First-principles data

Q: What does HSE06 + SOC give for a MgTe0.625S0.375/AlSb heterostructure, pseudomorphic on AlSb(110)?
A: The valence band offset of MgTe0.625S0.375 with respect to AlSb is -1.464 eV, the theoretical band gap of MgTe0.625S0.375 is 2.745 eV and the theoretical band gap of AlSb is 1.543 eV.

Task: estimate the a dielectric-dependent hybrid + SOC result for a β-Ga2O3/β-Al0.5In0.25Ga1.25O3 heterostructure, pseudomorphic on β-Ga2O3(001) (remark: this method failed a lab check: barrier for holes).
Answer: valence band offset of β-Ga2O3 with respect to β-Al0.5In0.25Ga1.25O3 -0.067 eV

Task: estimate the HSE06 + SOC result for an Al0.875Ga0.125As0.75P0.25/Ge heterostructure, pseudomorphic on Ge(110).
Answer: valence band offset of Al0.875Ga0.125As0.75P0.25 with respect to Ge -1.255 eV, theoretical band gap of Al0.875Ga0.125As0.75P0.25 1.979 eV and theoretical band gap of Ge 0.716 eV

Task: estimate the HSE06 + SOC result for a Ge/AlSb0.25P0.75 heterostructure, pseudomorphic on AlSb0.25P0.75(110).
Answer: valence band offset of Ge with respect to AlSb0.25P0.75 1.061 eV, theoretical band gap of Ge 0.697 eV and theoretical band gap of AlSb0.25P0.75 1.536 eV

Task: estimate the a dielectric-dependent hybrid + SOC result for a Ba0.5Sr0.5Hf0.25Ti0.75O3/LaIn0.75Sc0.25O3 heterostructure, pseudomorphic on NdScO3(001).
Answer: valence band offset of Ba0.5Sr0.5Hf0.25Ti0.75O3 with respect to LaIn0.75Sc0.25O3 -0.015 eV, theoretical band gap of Ba0.5Sr0.5Hf0.25Ti0.75O3 3.475 eV and theoretical band gap of LaIn0.75Sc0.25O3 5.517 eV

Q: What does a dielectric-dependent hybrid + SOC give for a Pb0.5Sr0.5SnO3/Sr0.5Ba0.5ZrO3 heterostructure, pseudomorphic on Sr0.5Ba0.5ZrO3(001)?
A: The valence band offset of Pb0.5Sr0.5SnO3 with respect to Sr0.5Ba0.5ZrO3 is 0.809 eV, the theoretical band gap of Pb0.5Sr0.5SnO3 is 3.025 eV and the theoretical band gap of Sr0.5Ba0.5ZrO3 is 5.496 eV.

Task: estimate the HSE06 + SOC result for a GaAs/AlAs0.125P0.6875Sb0.1875 heterostructure, pseudomorphic on GaAs(001).
Answer: valence band offset of GaAs with respect to AlAs0.125P0.6875Sb0.1875 0.451 eV, theoretical band gap of GaAs 1.304 eV and theoretical band gap of AlAs0.125P0.6875Sb0.1875 1.565 eV

Q: What does HSE06 + SOC give for a Mg0.1875Zn0.8125Se/In0.125Al0.25Ga0.625As heterostructure, pseudomorphic on Ge(110)?
A: The valence band offset of Mg0.1875Zn0.8125Se with respect to In0.125Al0.25Ga0.625As is -1.03 eV, the theoretical band gap of Mg0.1875Zn0.8125Se is 2.50 eV and the theoretical band gap of In0.125Al0.25Ga0.625As is 1.50 eV.

Q: What does a dielectric-dependent hybrid + SOC give for CaZr0.75Sn0.25O3/KTaO3 on SrTiO3(001)?
A: The valence band offset of CaZr0.75Sn0.25O3 with respect to KTaO3 is -0.173 eV, the theoretical band gap of CaZr0.75Sn0.25O3 is 6.589 eV and the theoretical band gap of KTaO3 is 3.854 eV.

Task: estimate the a dielectric-dependent hybrid + SOC result for a PbSnO3/NaNbO3 heterostructure, pseudomorphic on GdScO3(001).
Answer: valence band offset of PbSnO3 with respect to NaNbO3 0.480 eV, theoretical band gap of PbSnO3 3.220 eV and theoretical band gap of NaNbO3 3.260 eV

Q: What does a dielectric-dependent hybrid + SOC give for a β-Ga1.25Al0.75O3/β-Ga1.5Al0.5O3 heterostructure, pseudomorphic on β-Ga2O3(−201) (remark: this method failed a lab check: barrier for holes)?
A: The valence band offset of β-Ga1.25Al0.75O3 with respect to β-Ga1.5Al0.5O3 is -0.087 eV.

Q: What does HSE06 + SOC give for Zn0.5Cd0.5Se0.125Te0.875/InAs0.75P0.1875Sb0.0625 on InP0.5625Sb0.4375(110)?
A: The valence band offset of Zn0.5Cd0.5Se0.125Te0.875 with respect to InAs0.75P0.1875Sb0.0625 is -0.160 eV, the theoretical band gap of Zn0.5Cd0.5Se0.125Te0.875 is 1.469 eV and the theoretical band gap of InAs0.75P0.1875Sb0.0625 is 0.195 eV.

Task: estimate the a dielectric-dependent hybrid + SOC result for K0.5Na0.5TaO3/LaScO3 on Sr0.5Pb0.5Hf0.5Ti0.5O3(001).
Answer: valence band offset of K0.5Na0.5TaO3 with respect to LaScO3 -0.058 eV, theoretical band gap of K0.5Na0.5TaO3 3.822 eV and theoretical band gap of LaScO3 6.189 eV

Q: What does HSE06 + SOC give for a Zn0.5Mg0.5Se0.5Te0.5/InP heterostructure, pseudomorphic on InP(110)?
A: The valence band offset of Zn0.5Mg0.5Se0.5Te0.5 with respect to InP is -0.221 eV, the theoretical band gap of Zn0.5Mg0.5Se0.5Te0.5 is 2.349 eV and the theoretical band gap of InP is 1.384 eV.

Task: estimate the HSE06 + SOC result for a GaP0.75As0.25/Ge0.875Si0.125 heterostructure, pseudomorphic on GaP0.75As0.25(110).
Answer: valence band offset of GaP0.75As0.25 with respect to Ge0.875Si0.125 -1.01 eV, theoretical band gap of GaP0.75As0.25 2.09 eV and theoretical band gap of Ge0.875Si0.125 0.561 eV

Task: estimate the HSE06 + SOC result for a ZnO/Mg0.0625Cd0.125Zn0.8125O heterostructure, pseudomorphic on ZnO(10−10) (remark: this method failed a lab check: barrier for holes).
Answer: valence band offset of ZnO with respect to Mg0.0625Cd0.125Zn0.8125O -0.0288 eV